Calculated properties

compound  symmetry  functional  result
germanium ditelluride  Fdd2, #43  r2SCAN+rVV10  unit cell volume (72 atoms) 2627 Å³; volume per atom 36.49 Å³
K3Rb2AuO2Te  P-4m2, #115  PBEsol  unit cell volume 277.2 Å³; number of formula units Z 1
Cu3Ir  Pm-3m, #221  r2SCAN  unit cell volume (4 atoms) 49.14 Å³
AlAs  Cmcm  SG4  conventional cell volume (8 atoms) 143.3 Å³
Ba2InSb3Te  Cm, #8  r2SCAN  unit cell volume (14 atoms) 509.5 Å³
Y4PTeS2  P2/m, #10  r2SCAN  unit-cell volume (Z = 1) 189.0 Å³
Pb2SnSSe2  Cm, #8  HSE06  unit cell volume (Z = 2) 333.6 Å³
Tl2In3P3S3  Pm, #6  r2SCAN  cell volume V (Z = 1) 302.0 Å³
Ag2ZrWS6  R3, #146  MACE-MPA-0 (machine-learned potential)  cell volume (hexagonal axes, 30 atoms) 619.9 Å³
KYCu2O4  P4/mmm, #123  r2SCAN  unit cell volume (8 atoms) 104.1 Å³
In2AsSb  P3m1  PET-OMAD-S (machine-learned potential)  unit cell volume 125.5 Å³; number of atoms in the cell 4
Cs2ZrI4Cl2  I4/mmm, #139  r2SCAN+rVV10  cell volume (Z = 2) 715.7 Å³